formula, symmetry, system, theory, result
SnZnP4O12, C2/c, -, r2SCAN meta-GGA, energy offset between the first and second valence bands 0.90 eV
Pm-3m LaAlO3(110) on F-43m SiC(110), -, -, r²SCAN+rVV10 with HSE06 band edges, valence band offset ΔE_v (positive if lower in the substrate) -2.81 eV; conduction band offset ΔE_c (positive if lower in the substrate) -0.16 eV
Ni5Cu2, C2/m, -, r2SCAN meta-GGA, net spin moment 0.42 μ_B/atom
AlAsSiS, P3m1, -, sX-LDA, computed E_g (direct) 2.220 eV
Pt7Rh5, C2/m, -, r2SCAN meta-GGA, net spin moment 0.51 μ_B/atom
AgBa2O4, I4/mmm, spin-orbit: if heavy, isotropic Eliashberg theory in r²SCAN, superconducting transition temperature from isotropic Eliashberg theory 0.0 K
Ti3N, P6_322, -, GFN1-xTB (tight binding), compression modulus 183 GPa
AuAg3Sr2Sb4, P-4m2, -, r²SCAN+rVV10, partial DOS of Sr 4d states at E_F per eV and Sr atom 0.16; partial DOS of Ag 4d states at E_F per eV and Ag atom 0.068; partial DOS of Au 5d states at E_F per eV and Au atom 0.11; partial DOS of Sb 5s states at E_F per eV and Sb atom 0.034; partial DOS of Sb 5p states at E_F per eV and Sb atom 0.42
ScHCl, R-3m, -, r²SCAN+rVV10, shear modulus μ 22.8 GPa; Young's modulus 57.6 GPa; negative ratio of transverse to axial strain 0.26; density ρ 2.95 g/cm³; hydrostatic bulk modulus 34.9 GPa; universal anisotropy factor A_U 2.9
RuNbSi, Ima2, -, r2SCAN meta-GGA, plasma frequency 2.03 eV; root-mean-square Fermi velocity 1.94 ×10⁵ m/s; bulk resistivity × electron mean free path 25.3 ×10⁻¹⁶ Ω m²; minimum plasma frequency 1.29 eV; largest principal plasma frequency 2.87 eV; ρ_0λ along the best axis 12.7 ×10⁻¹⁶ Ω m²
Cu5Pt2Ge, Pbam, "neutral Ge monovacancy (V_Ge), supercell of 32 atoms", r2SCAN meta-GGA, "avg. 1NN radial relaxation around the defect (+ outward, − inward) -0.045 Å; maximum change in position of a host atom 0.108 Å"
RuK2Br6, C2/m, -, r²SCAN+rVV10, m*_DOS (electrons) 7.8 m₀; effective DOS N_c (T = 300 K) 5.5e+20 cm⁻³; separation between the lowest conduction band and the next one of the same spin 0.00 eV; hole mass 5.5 m₀; density of states effective mass of holes 6.7 m₀; effective density of states for holes at room temperature 4.4e+20 cm⁻³
Ba3SO6, Fm-3m, -, r2SCAN meta-GGA, heat of formation -2.28 eV atom⁻¹
Ca2Sr5, C2/c, -, r2SCAN meta-GGA, stiffness coefficient c11 24.2 GPa; stiffness coefficient c12 8.3 GPa; stiffness coefficient c13 7.4 GPa; stiffness coefficient c22 23.2 GPa; stiffness coefficient c23 9.4 GPa
alpha-rubidium azide, I4/mcm, CB electrons, r²SCAN+SOC, thermopower S with 1e+18 carriers/cm³ at 900 K -716 uV/K; thermopower S with 1e+19 carriers/cm³ at 900 K -518 uV/K; thermopower S with 1e+20 carriers/cm³ at 900 K -325 uV/K; thermopower S with 1e+21 carriers/cm³ at 900 K -160 uV/K
ZnPtRhHf, I-4m2, -, r2SCAN meta-GGA, compression modulus 201 GPa
Ag8Ca3, C2/m, -, r2SCAN meta-GGA, reflectance (λ = 450 nm) 72 %; reflectance (λ = 550 nm) 75 %; reflectance (λ = 633 nm) 73 %; reflectance (λ = 650 nm) 73 %
YAg2Zn2, C2/m, -, r2SCAN meta-GGA, g(E_F) 0.34 per eV per atom
FeMn2Ge3, Cmmm, "(001)-oriented surface, terminated by a half-occupied layer of Ge over Mn2FeGe", r2SCAN meta-GGA, work function 4.94 eV
RhCdF6, R-3, -, SevenNet-l3i5 (machine-learned potential), lowest zone-center optical phonon frequency (negative if imaginary) 109.0 1/cm
BaTe3, P-421m, "Ba vacancy, in the growth that favours it most", r²SCAN+rVV10 with HSE06 band edges, E_form at the VBM (q = -2) 2.37 eV
NiGe, P4/nmm, -1.5% biaxial strain in the (110) plane, r2SCAN meta-GGA, strain perpendicular to the (110) plane 0.943 %
LaPdPt3Al3, P2/m, -, DFT (PBEsol), mean atomic volume 17.4 Å³/atom
ZnBaGeSe4, Ama2, -, r²SCAN+rVV10 and r²SCAN, average ħω_LO 22 meV